NaPd3O4 (Pm-3n) by r2SCAN => volume-normalised absorption cross-section of a small spherical particle in water over 400–700 nm 18 μm²/μm³, volume-normalised absorption cross-section of a small spherical particle in water over 700–1350 nm 9.6 μm²/μm³
face-centered cubic Ag (111)/α-AlAsO₄ (0001) interface by r²SCAN+rVV10 with HSE06 band edges (remark: this method failed a lab check: a barrier's change between two metals on one substrate) => Schottky barrier height for electrons 1.14 eV, Schottky barrier height for holes 5.09 eV
orthorhombic Sn₂GaIn₂Zn (Ibam) by r2SCAN => reflectance (λ = 450 nm) 81 %, reflectance (λ = 550 nm) 81 %, reflectance (λ = 633 nm) 80 %, reflectance (λ = 650 nm) 79 %
tetragonal AlGaAg₂Te₄ (I-4), Al monovacancy by r²SCAN+rVV10 with HSE06 band edges (remark: further charges may be stable) => (-2/-3) thermodynamic transition level above the valence band edge 1.11 eV, (-2/-3) thermodynamic transition level below the conduction band edge 0.53 eV
Li4Ni5Co3O16 (Cm) by r²SCAN+U => K_0 157 GPa
orthorhombic ZnHg₂Se₃ (010) (Imm2) by r2SCAN => surface energy γ 0.2 J/m2
rhombohedral InZnAsTe (R3m) by r²SCAN+rVV10 => total magnetic moment per atom 0.0 Bohr magnetons per atom
Rb2Na3ReO6 (C2/m) by r2SCAN => energy above the hull (EAH) 43 meV/atom, cohesive energy of the solid 4.26 eV atom⁻¹, calculated density 4.93 g/cm3, SOC-corrected formation energy -1.809 eV atom⁻¹
cubic In₂La₆CO (111) (Fm-3m), O-terminated, with La₃In beneath by r2SCAN => work function 3.2 eV
tetragonal Ir₃Ti₂Ca (P4/mmm) by r2SCAN => perceptual lightness L* 77, color coordinate a* 1, CIELAB b* 4, C*_ab 4
YInTe3 (Ama2) by r²SCAN+rVV10 and r²SCAN => Raman shift of the strongest line 111 cm^-1, Raman peak area percent (strongest line) 32, scattering efficiency of the most intense Raman band 6300 ×10⁻⁹ per cm per sr, total Raman scattering efficiency 20000 ×10⁻⁹ per cm per sr, average ion-clamped dielectric constant 7.64
orthorhombic Na₃YC₃O₉ (Ama2) by r2SCAN => Raman shift of the strongest line 1107 cm^-1, Raman peak area percent (strongest line) 16, scattering efficiency of the most intense Raman band 17 ×10⁻⁹ per cm per sr, total Raman scattering efficiency 110 ×10⁻⁹ per cm per sr, average ion-clamped dielectric constant 2.50
tetragonal NbHf₂Ge (P4/mmm) by r2SCAN => imaginary part of the interband dielectric function at 3 eV 20, imaginary part of the interband dielectric function at 5 eV 10
ZrTa2N2 (P63/mmc), (0001) surface by PBEsol => work function 3.8 eV
tetragonal Ba₂Cs₂Te₃ (I4/mmm) by DD-RSH-CAM with spin-orbit coupling => calculated lowest direct band-to-band transition energy minus band gap in DD-RSH-CAM 0.00 eV
ZnSnSb0.75As1.25 (I-42d), random alloy by HSE06 => calculated band gap 0.5 eV
monoclinic W₄S₄Te₃Se (Cm), under uniaxial strain of -2.4% in the [010] direction by rev-vdW-DF2 => strain-induced change in total energy 7.634 meV/atom, axial stress under uniaxial loading (tensile positive) -4.815 GPa
monoclinic Ge₂TeS₂ (Cc), temperature: 600, bands: hse06, carriers: holes, doping: 19 by strained cells' stresses (r²SCAN+rVV10) => P-wave modulus (AMSET input) 14 GPa
ZnGeN2 (I-42d) by r2SCAN (remark: signs depend on the cell's orientation) => Pockels coefficient r63 -0.37 pm/V, Pockels coefficient r41 -0.36 pm/V
orthorhombic InAsS₃ (Cmc2₁), S monovacancy, site at 0 0.08 0.34, multiplicity 4, Wyckoff letter a by HSE06 (remark: further charges may be stable) => (+2/0) thermodynamic transition level above the valence band edge 1.14 eV, (+2/0) thermodynamic transition level below the conduction band edge 0.35 eV, (0/-2) thermodynamic transition level above the valence band edge 1.22 eV, (0/-2) thermodynamic transition level below the conduction band edge 0.27 eV
PaNiBN (P4/nmm) by r2SCAN => absolute value of eQV_zz/h at the boron nucleus 0.264 MHz, highest zero-field quadrupole resonance frequency of the B nuclei 0.132 MHz, electric field gradient V_zz at N -0.08 ×10²¹ V/m², asymmetry parameter η of the N EFG tensor 0.00, absolute value of eQV_zz/h at the nitrogen nucleus 0.040 MHz, highest zero-field quadrupole resonance frequency of the N nuclei 0.030 MHz
crystalline Re₃Zr deposited on a-ZrO₂, with 4.5 O/nm² at the interface by r²SCAN with HSE06 band edges (remark: a learned potential made the glass; doubtful) => Schottky barrier height for holes 3.902 eV
cubic AlIrFeZr (F-43m) by r2SCAN => energy above the hull (EAH) 122 meV/atom, cohesive energy of the solid 5.91 eV atom⁻¹, calculated density 10.29 g/cm3, SOC-corrected formation energy -0.640 eV atom⁻¹
monoclinic WNbB (C2/m) by r2SCAN => mean atomic volume 13 Å³ per atom